Simulation summary

1. CuHf2Ru (Fm-3m, No. 225): TM unit cell volume (Z = 4) 265.9 Å³, volume per atom 16.62 Å³
2. As2K4Zn (R-3m, No. 166): PBE+D3 unit cell volume (hexagonal axes, Z = 3) 762.4 Å³
3. BaMg2Zn4 (I4/mmm): r²SCAN conventional cell volume 295.5 Å³, number of formula units Z 2
4. manganous carbonate (MnCO3) (P6_322, No. 182): r²SCAN+U unit cell volume 105.8 Å³, number of formula units Z 2, volume per atom 10.58 Å³
5. Ni7P2SiSn2 (I4/mmm, No. 139): r²SCAN conventional cell volume 340.8 Å³, number of atoms in the cell 24
6. AgAlS2SnTe2 (C2, No. 5): BEEF-vdW unit cell volume 424.2 Å³, number of atoms in the cell 14, volume per atom 30.30 Å³
7. CaSc2HfO6 (R-3): GGA-PBEsol unit-cell volume (hexagonal axes, Z = 3) 413.5 Å³
8. F2LiRb (C2/c, No. 15): GGA-PBEsol unit cell volume 496.9 Å³, number of formula units Z 8